[r2SCAN] Ca3Cu3(PO4)4 in P2_1/c, No. 14: formation energy = -2.42 eV per atom
[r2SCAN] WNi4Ru in Cmmm, No. 65: resistivity times mean free path along worst axis = 10.0 ×10⁻¹⁶ Ω m²
[r2SCAN+rVV10] La4Y3S8 in C2/m: plasma frequency = 3.61 eV, rms Fermi velocity = 5.72 ×10⁵ m/s, resistivity times mean free path = 23.1 ×10⁻¹⁶ Ω m², lowest plasma frequency = 3.57 eV, highest plasma frequency = 3.69 eV, resistivity times mean free path along best axis = 22.4 ×10⁻¹⁶ Ω m²
[r2SCAN] BeB2O4 in Pmn2_1, No. 31: density = 3.22 g/cm³, energy above competing phases = 86 meV/atom, cohesive energy = 6.55 eV/atom
[r2SCAN] Lu2S3 in Ia-3: magnetic moment = 0.00 μB per atom
[Hartree-Fock] Mg4P6As12S in I-43m: calculated band gap = 6.56 eV
[r2SCAN] La2NiPt3Al4 in P-4m2, No. 115: unscreened plasma energy of free electrons = 4.23 eV, least unscreened plasma energy over polarisations = 2.67 eV, lowest plasmon = 13.90 eV, plasmonic quality −ε1/ε2 at 633 nm = 0.33, sunlight absorbed by an opaque piece = 38 %, daylight through a 10 nm film = 33 %
[PBEsol] NiCu2In4 in R-3m, No. 166, at the lattice parameters of NiAu2In4: lowest optical phonon at the zone centre (negative if imaginary) = 61.41 cm⁻¹
[r2SCAN] IrPd2Pt9 in P4/mmm, No. 123: states at the Fermi level per eV per atom of its element (Ir 5d) = 2.35, states at the Fermi level per eV per atom of its element (Pd 4d) = 1.41, states at the Fermi level per eV per atom of its element (Pt 5d) = 1.68
[r2SCAN] InTaO4 in Pnc2, No. 30: nearest neighbours (Ta–O) = 1.90 Å, nearest neighbours (In–O) = 2.11 Å
[rev-vdW-DF2] MgAl2Se4 in I-42m, No. 121: shear modulus (Hill average) = 19.32 GPa, Young's modulus (Hill average) = 49.92 GPa, energy relative to the P-42m structure = -0.47 meV/atom, Poisson's ratio (Hill average) = 0.292
[r2SCAN+U] Zn3Mn2Ta4O16 in P1, No. 1: nearest neighbours (Ta–O) = 1.87 Å, nearest neighbours (Zn–O) = 1.88 Å, nearest neighbours (Mn–O) = 1.91 Å
[r2SCAN+rVV10] Pnma Ni2Si(001) on Cmc21 Mg2PN3(100) (remark: this method failed a lab check: work of separation): work of separation = 2.02 J/m²
[r2SCAN] CdGaPS in R3m, No. 160: rms displacement along one axis at 0 K (Cd) = 0.045 Å, rms displacement along one axis at 0 K (Ga) = 0.043 Å, rms displacement along one axis at 0 K (P) = 0.048 Å, rms displacement along one axis at 0 K (S) = 0.051 Å
[r2SCAN+rVV10] Al2TiS4 in P4_122, No. 91, without spin polarization: volume = 17.9 Å³ per atom
[r2SCAN] Ba3Mg3In8 in Immm, No. 71: plasma energy = 3.1 eV, root mean square Fermi speed = 0.59 ×10⁶ m/s, states of both spins at Fermi level = 0.31 per eV per atom, electron phonon coupling lambda = 0.33, transport electron phonon coupling = 0.32, phonon energy below which half of the transport coupling lies = 9.9 meV
[r2SCAN+rVV10] BaSr3S4 in Cmmm, No. 65, for T = 600 K: frequency below which heat is carried in 100 nm grains (50%) = 68 cm-1, frequency below which heat is carried in 100 nm grains (90%) = 139 cm-1
[PBEsol] hausmannite (Mn3O4): formation energy = -1.58 eV per atom; vs experiment: formation enthalpy -1387 kJ/mol (298 K)
[r2SCAN+rVV10] Cs3MgBr5 in I4/mcm: volume = 38.5 Å³ per atom
[r2SCAN+D4] BaSrBiF in P4/nmm, No. 129: lowest optical phonon at the zone centre (negative if imaginary) = 31.98 cm⁻¹
[MACE-MPA-0 (machine-learned potential)] Sr2IrPtC2 in Pmmm, No. 47: highest zone-centre vibration of the computed cell = 967.1 cm⁻¹
[DD-RSH-CAM] In2SnBr4 in C2/m: calculated band gap = 2.77 eV
[r2SCAN] Na2SnS3 in Cmc2_1, No. 36: lattice thermal conductivity in its best direction at 300 K by the Boltzmann equation in r2SCAN = 1.32 W/(m K)
[r2SCAN] Pb5Mg2Se2Te5 in R3m, No. 160: density = 7.246 g/cm³, mean distance to the nearest neighbour = 3.081 Å, lattice constant a = 4.416 Å, lattice constant c = 76.56 Å, mean distance from the Mg site to its 6 nearest neighbours = 2.988 Å